Computed values

formula & space group & case & functional & remark & result \\
\hline
amorphous Si$_{0.69}$N$_{0.11}$H$_{0.2}$ (density 2.355 g/cm³) & - & - & r²SCAN+rVV10 & a learned potential made the glass & average Born effective charge of H -0.63 e; average Born effective charge of N -3.35 e; average Born effective charge of Si 0.73 e \\
Sr$_{2}$Ca$_{2}$Ag$_{15}$ & R$\bar{3}$m, no. 166 & - & r2SCAN & - & calculated energy gap 0.00 eV \\
VMo$_{2}$ & I4/mmm, no. 139 & - & HISS & - & density of electronic states g(E) within roughly 0.2 eV on either side of the Fermi level 0.353 states/eV per atom; average Fermi velocity 8.403 10⁵ m/s \\
ZnNiGaO$_{4}$ & C2/c, no. 15 & for T = 300 K & r²SCAN+U & - & frequency below which phonons contribute 50% of κ$_{L}$ 71 cm^-1; frequency below which phonons contribute 90% of κ$_{L}$ 145 cm^-1 \\
SrLiN & I4mm, no. 107 & - & PBEsol & - & V/N 15.5 Å³/atom \\
NaLiCdTiO$_{4}$ & I$\bar{4}$, no. 82 & (001)-plane biaxial strain: -3% & PBEsol & - & ε(0) 7.7 \\
CoAmO$_{3}$ & C2/m, no. 12 & - & r²SCAN+U & One compound that might be among its lowest competing phases, Co3Am4O10 (structure by analogy, space group P2_1/c, with 68 atoms in its primitive cell), went uncalculated, so the energy above the hull may be too low & E$_{hull}$ 252 meV/atom \\
K4Na2TeO6 & P21/c & at 300 K & r2SCAN & - & frequency below which phonons contribute 50% of κ$_{L}$ 52 cm^-1; frequency below which phonons contribute 90% of κ$_{L}$ 424 cm^-1 \\
NaSr$_{3}$BiO$_{6}$ & R$\bar{3}$c, no. 167 & holes in the valence band & r²SCAN with spin–orbit coupling & - & maximum S²σ/τ at 300 K 15 ×10¹⁰ W/(m K² s); maximum S²σ/τ at 600 K 20 ×10¹⁰ W/(m K² s); maximum S²σ/τ at 900 K 20 ×10¹⁰ W/(m K² s) \\
PdGaSn & F$\bar{4}$3m, no. 216 & - & PET-OMAD-S (machine-learned potential) & - & formation enthalpy -0.44 eV/atom \\
CuFe$_{2}$Cl$_{8}$ & C2/m, no. 12 & - & r²SCAN+U+rVV10 & - & formation enthalpy -0.88 eV/atom \\
amorphous SiO$_{1.29}$N$_{0.48}$ & - & - & r²SCAN+rVV10 & a learned potential made the glass; this method failed its lab check; its conductivities tend to be low & 600 K thermal conductivity by the Allen-Feldman (AF) method 1.29 W/(m·K) \\
Sc2ZrCoCu2Al3 & Amm2 & neutral Zr vacancy, 36-atom cell & HSE06 & - & density of electronic states g(E) within roughly 0.4 eV on either side of the Fermi level 0.605 states/eV per atom \\
PtPd$_{3}$In$_{4}$ & R$\bar{3}$m, no. 166 & Pd$_{\mathrm{In}}$[0] center (next to 7 Pd and 1 Pt), pure-element reservoirs, 32-atom supercell & HSE06 & doubtful: it includes the strain energy of another functional's geometry & formation energy E$_{f}$ 0.25 eV \\
Be$_{3}$ZnSe$_{4}$ & P$\bar{4}$3m, no. 215 & at 2.5 GPa & HSE06 & - & softest optical mode frequency at q = 0 (negative if unstable) 105.4 cm^-1 \\
ScF$_{3}$ (100)/Cu$_{2}$CdSnS$_{4}$ (001) junction & - & - & r²SCAN+rVV10 with HSE06 band edges & - & band offset VBM(ScF$_{3}$) − VBM(Cu$_{2}$CdSnS$_{4}$) -6.54 eV; band offset CBM(ScF$_{3}$) − CBM(Cu$_{2}$CdSnS$_{4}$) 1.18 eV \\
K2Ac2US6 & C2/m & - & r²SCAN+rVV10 & - & N$_{V}$ (300 K) 5.4e+20 cm⁻³; energy separation to the next valence band of the same spin 0.07 eV; ΔE to VB top of opposite spin 1.48 eV \\
Sr$_{2}$CaRhO$_{6}$ & P2$_{1}$/c, no. 14 & for T = 300 K & r2SCAN & - & median heat-carrier MFP 28 nm; median heat-carrier speed 3.0 km/s; κ-weighted median phonon relaxation time 7.1 ps \\
ZrSSe on WSSe & - & - & r²SCAN+rVV10 with HSE06 band edges & this method failed a lab check: barrier for holes & band offset VBM(WSSe) − VBM(ZrSSe) 1.05 eV \\
BaNd2PdO5 & P4/mbm & - & r2SCAN & - & nearest-neighbour bond length d(Pd–O) 2.00 Å; nearest-neighbour bond length d(Nd–O) 2.32 Å; nearest-neighbour bond length d(Ba–O) 2.96 Å \\
InPSe3S & P1 & - & r²SCAN+rVV10 & - & effective electron mass at 12° to the ab-plane normal 0.69 mₑ; electron effective mass along an axis tilted 19 degrees from [1$\bar{1}$0] 1.0 mₑ; electron effective mass along an axis tilted 17 degrees from [10$\bar{1}$] 1.1 mₑ \\
Cs6HgBr5 & C2/m & - & HSE06 & - & calculated energy gap 0.65 eV \\
Ir2InP & Pmmn & (100) surface & r2SCAN & - & work function 4.86 eV \\
CsMnInI$_{4}$ & P2$_{1}$/m, no. 11 & - & r²SCAN+U+rVV10 & - & E$_{hull}$ 50 meV/atom; crystallographic density D$_{x}$ 4.47 g/cm^3; formation energy with SOC -0.981 eV/atom \\